| Compound | Symmetry | Method | Result |
|---|---|---|---|
| lanthanum manganese antimonide La<sub>6</sub>MnSb<sub>2</sub> | #189 | r²SCAN+rVV10 | bulk resistivity times mean free path along the axis where the product is largest 67.6 ×10⁻¹⁶ Ω m²; spin polarisation of the current 69 % |
| barium strontium aluminum silicide Ba<sub>2</sub>SrAl<sub>2</sub>Si<sub>2</sub> | #71 | r2SCAN | bulk resistivity times mean free path along the axis where the product is largest 494 ×10⁻¹⁶ Ω m² |
| Cu<sub>3</sub>Al intermetallic | #194 | r2SCAN | bulk resistivity times mean free path along the axis where the product is largest 8.97 ×10⁻¹⁶ Ω m² |
| LaNiAsN | #129 | r2SCAN | bulk resistivity times mean free path along the axis where the product is largest 41.7 ×10⁻¹⁶ Ω m² |
| Ba<sub>3</sub>Ag<sub>9</sub>Ga<sub>2</sub> intermetallic | #71 | r2SCAN | bulk resistivity times mean free path along the axis where the product is largest 25.8 ×10⁻¹⁶ Ω m² |
| Mg2Ag4Zn3 | C2/m | r2SCAN | bulk resistivity times mean free path along the axis where the product is largest 12.8 ×10⁻¹⁶ Ω m² |
| CrNi<sub>5</sub> intermetallic | #189 | r2SCAN | bulk resistivity times mean free path along the axis where the product is largest 13.3 ×10⁻¹⁶ Ω m²; spin polarisation of the current -2 % |
| SrPd<sub>2</sub>Al<sub>5</sub> intermetallic | #71 | r2SCAN | bulk resistivity times mean free path along the axis where the product is largest 19.0 ×10⁻¹⁶ Ω m² |
| Y2Rh5InGe2 | P4/mbm | r2SCAN | bulk resistivity times mean free path along the axis where the product is largest 93.0 ×10⁻¹⁶ Ω m² |
| Sc3Ag2 | I4/mmm | r2SCAN | bulk resistivity times mean free path along the axis where the product is largest 84.3 ×10⁻¹⁶ Ω m² |
| VPd2Pt3 | P21/m | r2SCAN | bulk resistivity times mean free path along the axis where the product is largest 19.7 ×10⁻¹⁶ Ω m² |
| strontium copper silver antimonide SrCuAgSb<sub>2</sub> | #119 | r²SCAN+rVV10 | bulk resistivity times mean free path along the axis where the product is largest 26.3 ×10⁻¹⁶ Ω m² |
| palladium antimonide Pd<sub>5</sub>Sb | #12 | r2SCAN | bulk resistivity times mean free path along the axis where the product is largest 16.1 ×10⁻¹⁶ Ω m² |
| Mg3IrIn3Ge2 | P-62m | r2SCAN | bulk resistivity times mean free path along the axis where the product is largest 21.0 ×10⁻¹⁶ Ω m² |
| BaRh<sub>2</sub>In<sub>2</sub> intermetallic | #70 | r2SCAN | bulk resistivity times mean free path along the axis where the product is largest 221 ×10⁻¹⁶ Ω m² |
| Nb<sub>12</sub>RhSn<sub>3</sub> intermetallic | #47 | r2SCAN | bulk resistivity times mean free path along the axis where the product is largest 29.4 ×10⁻¹⁶ Ω m² |
| SrVRuAs2 | I-4m2 | r2SCAN | bulk resistivity times mean free path along the axis where the product is largest 95.1 ×10⁻¹⁶ Ω m² |
| Ba<sub>2</sub>PtAg<sub>3</sub> intermetallic | #69 | r2SCAN | bulk resistivity times mean free path along the axis where the product is largest 42.7 ×10⁻¹⁶ Ω m² |
| Rh4Ir | I4/m | r2SCAN | bulk resistivity times mean free path along the axis where the product is largest 4.00 ×10⁻¹⁶ Ω m² |
| Sc<sub>5</sub>Zr<sub>5</sub>Ga<sub>6</sub> intermetallic | #38 | r2SCAN | bulk resistivity times mean free path along the axis where the product is largest 43.9 ×10⁻¹⁶ Ω m² |
| Hf<sub>3</sub>Ni<sub>2</sub>Cu<sub>4</sub> intermetallic | #189 | r2SCAN | bulk resistivity times mean free path along the axis where the product is largest 22.9 ×10⁻¹⁶ Ω m² |
| V6Ge5 | Ibam | r2SCAN | bulk resistivity times mean free path along the axis where the product is largest 51.8 ×10⁻¹⁶ Ω m²; spin polarisation of the current 40 % |
| PdPtAl intermetallic | #194 | r2SCAN | bulk resistivity times mean free path along the axis where the product is largest 28.1 ×10⁻¹⁶ Ω m² |
| Hf4Ti3 | P63/m | r2SCAN | bulk resistivity times mean free path along the axis where the product is largest 23.5 ×10⁻¹⁶ Ω m² |